First-principles data

1. trigonal La-Y compound La$_7$Y$_2$ (#162): r2SCAN ΔE$_{hull}$ 17 meV per atom, cohesive energy 3.96 eV atom⁻¹, DOS at E$_F$ 1.16 per eV per atom, Sommerfeld parameter γ from the bare DOS at E$_F$ 24.66 mJ/(mol K²), D$_{calc}$ 5.66 g/cm³
2. orthorhombic barium silicide (BaSi2) (#62): r2SCAN C$_V$ at 50 K 27.0 J/(mol K), C$_V$ at 100 K 45.6 J/(mol K), C$_V$ at 200 K 61.8 J/(mol K), C$_V$ at 298 K 67.8 J/(mol K), C$_V$ at 600 K 72.9 J/(mol K), C$_V$ at 1000 K 74.1 J/(mol K)
3. rhombohedral LaFeSi$_2$ (lanthanum iron silicide) (#166), (11-20) facet, thickness t = 7.8 Å: PBEsol+DMFT electronic specific heat coefficient 23.772 mJ/(mol K²)
4. monoclinic Sr$_2$ErRuO$_6$ (strontium erbium ruthenium oxide) (#14): r2SCAN lattice vibrational entropy at 50 K 18 J/(mol K), lattice vibrational entropy at 100 K 65 J/(mol K), lattice vibrational entropy at 200 K 158 J/(mol K), lattice vibrational entropy at 298 K 233 J/(mol K), lattice vibrational entropy at 600 K 387 J/(mol K), lattice vibrational entropy at 1000 K 510 J/(mol K)
5. triclinic Y-Fe-Al compound Y$_3$Fe$_4$Al$_2$ (#2): r2SCAN ΔE$_{hull}$ 54 meV per atom, cohesive energy 4.41 eV atom⁻¹, DOS at E$_F$ 0.68 per eV per atom, Sommerfeld parameter γ from the bare DOS at E$_F$ 14.31 mJ/(mol K²), D$_{calc}$ 5.60 g/cm³
6. orthorhombic Ca-Pd-Ni compound CaPdNi (#74): PBEsol+DMFT electronic specific heat coefficient 9.063 mJ/(mol K²)
7. orthorhombic La-Y-Pt compound LaY$_2$Pt (#62): r2SCAN ΔE$_{hull}$ 23 meV per atom, cohesive energy 5.19 eV atom⁻¹, DOS at E$_F$ 0.80 per eV per atom, Sommerfeld parameter γ from the bare DOS at E$_F$ 7.56 mJ/(mol K²), D$_{calc}$ 7.15 g/cm³, formation energy per atom including spin-orbit coupling -0.718 eV atom⁻¹
8. Ti8CO (Fm-3m): PBEsol+DMFT electronic specific heat coefficient 32.25 mJ/(mol K²)